Simulation summary

Compound & Symmetry & experiment & Theory & Result \\
\hline
orthorhombic C3H10Mn2N2Se2 & Cmc21 & - & r2SCAN+rVV10 & N phonon band center 638 cm^-1; H phonon band center 1709 cm^-1; Mn phonon band center 166 cm^-1; C phonon band center 805 cm^-1; Se phonon band center 133 cm^-1 \\
tetragonal KCdAs (001) surface & P4/nmm & - & r2SCAN & surface energy γ 0.2 J m-2 \\
orthorhombic BaCa5Mg6 & Cmmm & - & r2SCAN & Ca–Mg nearest-neighbor distance 3.38 Å; Ba–Mg nearest-neighbor distance 3.56 Å \\
orthorhombic CsNiScF6 & Imma & - & HSE06 & calculated smallest direct band-gap energy E_g,dir 6.20 eV \\
tetragonal MnCo2ZnC & P4/mmm & - & r2SCAN & ΔE_f 0.0 eV atom⁻¹ \\
tetragonal SrLiBi & I41md & - & r2SCAN & average volume per atom 31 Å³ per atom \\
NaBr·2H2O & P21/c & refractive index 1.5252 (at 589 nm, greatest principal value) & r2SCAN and r2SCAN+rVV10 & high-frequency dielectric constant ε_∞ 2.36; ionic dielectric constant 2.45; refractive index (RI) 1.54; birefringence δ 0.020; reflectivity below the band gap 0.045; electronic dipole polarizability 7.52 Å³ per formula unit \\
CaGa2As2O7 & R32 & - & r2SCAN & largest longitudinal piezoelectric stress constant 0.01 C/m2; longitudinal d_max 0.1 pC/N; magnitude of d_h 0.0 pC/N; longitudinal piezoelectric g constant maximised over direction 0.9 mV m/N; max. thickness-mode k² 0.0 %; max. thickness-shear k² 0.0 % \\